Computed values

Q: What does r²SCAN give for CaNiPuS3 (Cmcm)?
A: The E_above_hull is 65 meV/atom, the cohesive energy of the solid is 4.89 eV atom⁻¹, the DOS at EF is 0.57 per eV per atom, the Sommerfeld parameter γ from the bare DOS at EF is 8.10 mJ/(mol K²), the calculated density is 5.96 g cm⁻³ and the formation enthalpy with spin-orbit coupling is -1.743 eV atom⁻¹.

Q: What does r²SCAN give for Sr2Au3Zn4Ga (P-4m2)?
A: The E_above_hull is 16 meV/atom, the cohesive energy of the solid is 2.77 eV atom⁻¹, the DOS at EF is 0.45 per eV per atom, the Sommerfeld parameter γ from the bare DOS at EF is 10.6 mJ/(mol K²), the calculated density is 8.68 g cm⁻³ and the formation enthalpy with spin-orbit coupling is -0.522 eV atom⁻¹.